Computed values

crystal; symmetry; theory; result
Ba2CrO5; C2/m; r2SCAN; unit cell volume (Z = 4) 581.1 Å³
Au5Ag; P2/m; PBE; "unit cell volume 107.5 Å³; number of atoms in the cell 6"
orthorhombic TlCuO; Pnma, No. 62; r2SCANh; "unit cell volume (Z = 4) 240.2 Å³; volume per atom 20.02 Å³"
tetragonal BeMgCd₂Te₄; P4̄2m, No. 111; PET-OMAD-S (machine-learned potential); "unit cell volume (Z = 1) 244.5 Å³; volume per atom 30.56 Å³"
cubic Cs₄CaCd₃Cl₁₂; Im3̄m, No. 229; r2SCAN+rVV10; "unit cell volume 1160 Å³; number of formula units Z 2; volume per atom 29.00 Å³"
hexagonal Sc₆PdGe₂; P6̄2m, No. 189; r2SCAN; unit cell volume (9 atoms) 187.1 Å³
tetragonal MgAg₂SiSe₄; I4̄2m, No. 121; r2SCAN; unit cell volume (16 atoms) 402.0 Å³
B6P2AsSb3; P3m1; r2SCAN+rVV10; "unit cell volume 181.2 Å³; number of atoms in the cell 12; volume per atom 15.10 Å³"
Na3InSb2; P21/c; r2SCAN+rVV10; "unit cell volume 1347 Å³; number of formula units Z 8"
trigonal CsCdInCl₆; P312, No. 149; r2SCAN; "unit cell volume (Z = 1) 305.6 Å³; volume per atom 33.95 Å³"
monoclinic K₃Ag₂FeCl₉; C2/m, No. 12; r2SCAN+U+rVV10; "unit cell volume 749.4 Å³; number of atoms in the cell 30"
tetragonal InGaSeTe; P4/mmm, No. 123; r2SCAN; "unit cell volume 103.2 Å³; number of formula units Z 1"